RbGeBr3 (Pna21), free holes; r2SCAN with spin–orbit coupling; maximum power factor divided by relaxation time at room temperature: 2.3 ×10¹⁰ W/(m K² s); maximum power factor divided by relaxation time at 600 K: 6.1 ×10¹⁰ W/(m K² s); maximum power factor divided by relaxation time at 900 K: 11 ×10¹⁰ W/(m K² s)
indium gallium antimonide InGaSb2 (I-42d), free holes; HSE06 with spin–orbit coupling; peak relaxation-time-normalized power factor at 900 K with S at least 100 μV K⁻¹ in absolute value: 25 ×10¹⁰ W/(m K² s)
magnesium cadmium zinc telluride Mg2CdZn2Te5 (I-4m2), free holes; HSE06 with spin–orbit coupling; maximum power factor divided by relaxation time at room temperature: 5.1 ×10¹⁰ W/(m K² s); maximum power factor divided by relaxation time at 600 K: 13 ×10¹⁰ W/(m K² s); maximum power factor divided by relaxation time at 900 K: 22 ×10¹⁰ W/(m K² s)
AgSrSeF (P4/nmm), free holes; HSE06 with spin–orbit coupling; maximum power factor divided by relaxation time at room temperature: 8.4 ×10¹⁰ W/(m K² s); maximum power factor divided by relaxation time at 600 K: 24 ×10¹⁰ W/(m K² s); maximum power factor divided by relaxation time at 900 K: 39 ×10¹⁰ W/(m K² s)